Computed values

* CdHg2Zn2Se5 in Imm2: PET-OMAD-S (machine-learned potential) volume of the conventional unit cell 519.0 Å³, number of formula units Z 2
* Ba3 O2 P2 Se6 in P-3m1: DFT-r2SCAN volume of the conventional unit cell 366.0 Å³, number of formula units Z 1, volume per atom 28.16 Å³
* Zr2HfN in Immm: DFT-PBEsol volume of the conventional unit cell (8 atoms) 140.9 Å³, volume per atom 17.61 Å³
* Cs2HgBr4 (dicesium mercury tetrabromide) in Pnma: r2SCAN+rVV10 volume of the conventional unit cell (Z = 4) 1098 Å³
* MgCd4TeSe4 in I-4: DFT-r2SCAN volume of the conventional unit cell 587.8 Å³, number of formula units Z 2
* As1 Np2 Te1 in P4/mmm: DFT-PBE volume of the conventional unit cell (4 atoms) 111.1 Å³
* Co5 Ge2 Si3 in P4/mmm: DFT-r2SCAN (remark: doubtful) volume of the conventional unit cell 111.6 Å³, number of formula units Z 1
* ordered MgHf0.5Zr0.5IrGa in P-4m2: DFT-r2SCAN volume of the conventional unit cell (8 atoms) 135.7 Å³, volume per atom 16.96 Å³